Calculated properties

We ran HISS on the ordered In0.5Ga0.5S0.5Se0.5(100) surface (space group Pmn21, orthorhombic) (t_film = 7.8 Å) and found that its calculated smallest direct gap is 1.935 eV. We ran HISS on Na2ThSb2 (space group P-3m1, trigonal) (under +1.5% shear between [1-100] and [11-20]) (remark: doubtful: the k-points may have missed a band edge, or a crossing of bands) and found that its calculated smallest direct gap is 1.730 eV. When ordered Cs0.5Rb0.5CdSb (space group P4mm, tetragonal) is calculated with MGGAC, the calculated smallest direct gap is 0.323 eV. We ran hybrid DFT (HSE06) on Na3TeF (space group Pm-3m, cubic) (-2.4% biaxial (001) strain at constant perpendicular cell length) and found that its calculated smallest direct gap is 3.617 eV, its energy relative to the unstrained structure is 6.217 meV atom⁻¹ and its mean in-plane stress (negative in compression) is -2.148 GPa. When ordered Al2Sn0.5Si0.5Te (space group I-4, tetragonal) (at the lattice parameters of Al4SnSiSe2) is calculated with DFT (r2SCAN), the calculated smallest direct gap is 1.103 eV. When Ga3AlPAs3 (space group P3m1) (+2% biaxial strain in the (10-10) plane) is calculated with GW (G₀W₀@PBEsol), the calculated smallest direct gap is 1.394 eV. We ran HISS on a 2D slab of germanium monophosphide (untwisted bilayer, P over a subsurface P site of the other layer) and found that its calculated smallest direct gap is 2.894 eV. When ordered Hg0.25Mg0.75S0.75Te0.25 (space group R3m, rhombohedral) is calculated with hybrid DFT (HSE06), the calculated smallest direct gap is 0.955 eV. We ran DD-r2SCANH on caesium lead chloride (space group I4/mcm, tetragonal) and found that its calculated smallest direct gap is 4.052 eV. When Cs2SrCdCl6 (space group Fm-3m) (+1.6% biaxial strain in the (110) plane, other dimensions held) is calculated with DD-PBE0, the calculated smallest direct gap is 7.296 eV. When y-YPS (+1% biaxial (010) strain at constant perpendicular cell length) is calculated with DFT (PBEsol), the calculated smallest direct gap is 5.221 eV. When Cs2CeBr6 (space group P-3m1, trigonal) (at the lattice parameters of Cs2CeCl6) is calculated with DD-r2SCANH, the calculated smallest direct gap is 3.613 eV. We ran TASK on Ag2HfSO6 (space group Fm-3m, cubic) and found that its calculated smallest direct gap is 3.579 eV. When NaLu2NbO6 (space group R3, rhombohedral) is calculated with DFT (r2SCAN), the calculated smallest direct gap is 4.162 eV. We ran HSE12 on Na2YBiO4 (space group P2/m, monoclinic) (pressurized to 5 GPa) and found that its calculated smallest direct gap is 3.822 eV. We ran hybrid DFT (HSE06) on CaAc2O4 (space group I4/mmm, tetragonal) and found that its calculated smallest direct gap is 4.032 eV. When Sr2BN2H (space group R-3m, rhombohedral) is calculated with hybrid DFT (HSE06), the calculated smallest direct gap is 4.050 eV. When KNa2ZnH5 (space group Immm, orthorhombic) (-1.5% biaxial (001) strain at constant perpendicular cell length) is calculated with hybrid DFT (HSE06), the calculated smallest direct gap is 2.965 eV. When ordered Cd0.4Zn0.6Se0.6Te0.4 (space group R3m, rhombohedral) (ε_biax = +1% in the (11-20) plane) is calculated with hybrid DFT (HSE06), the calculated smallest direct gap is 0.812 eV, the energy relative to the unstrained structure is 1.611 meV atom⁻¹ and the mean in-plane stress (negative in compression) is 0.916 GPa. As measured, unstrained Bi2O3 (β, tetragonal, P-421c) has a band gap of 2.58 eV. We ran hybrid DFT (HSE06) on bismuth sesquioxide (space group P31c, trigonal) (ε_biax = -1.2% in the (0001) plane) and found that its calculated smallest direct gap is 2.433 eV. We ran DFT-LDA on ReO3-type CaHfF6 and found that its calculated smallest direct gap is 7.234 eV. We ran hybrid DFT (HSE06) on CaGe2S3 (space group I4/mmm, tetragonal) and found that its calculated smallest direct gap is 0.972 eV and its directionally averaged hole effective mass (harmonic mean) is 0.116 m_e. We ran QSGW on AlGa2P2Sb (space group Cm, monoclinic) and found that its calculated smallest direct gap is 1.789 eV. We ran hybrid DFT (HSE06) on the Cs2CdGeTe4(100) surface (space group I-42m, tetragonal) (t_film = 18.0 Å) and found that its calculated smallest direct gap is 1.810 eV. We ran evGW@r2SCAN on Cd3Al2Se6 (space group R3, rhombohedral) (at the lattice parameters of Zn3Al2Se6) and found that its calculated smallest direct gap is 3.018 eV. When a 2D slab of InGa5Se5S (space group Cm, monoclinic) (2L) is calculated with HSE06+D3, the calculated smallest direct gap is 2.419 eV. We ran r2SCAN+rVV10 on Ba4Li3AgP4 (space group Imm2, orthorhombic) and found that its calculated smallest direct gap is 1.210 eV. We ran r2SCAN+D3(BJ)-ATM on Na2Li2SrP2 (space group R-3m, rhombohedral) and found that its calculated smallest direct gap is 1.811 eV. We ran DD-PBE0 on C4H5NO4Se (space group P-1, triclinic) and found that its calculated smallest direct gap is 5.645 eV. When RbMgP (space group P4/nmm) is calculated with M05, the calculated smallest direct gap is 3.250 eV. We ran hybrid DFT (HSE06) on LiScTe2 (space group P-3m1, trigonal) and found that its calculated smallest direct gap is 2.077 eV, its directionally averaged hole effective mass (harmonic mean) is 0.282 m_e, its Voigt–Reuss–Hill shear modulus is 25.65 GPa, its modulus of elasticity (Hill average) is 62.62 GPa, its elastic stiffness c11 is 82.34 GPa and its elastic stiffness c12 is 25.59 GPa. We ran DFT (r2SCAN) on RbYIn2I6 (space group R3, rhombohedral) and found that its calculated smallest direct gap is 2.763 eV.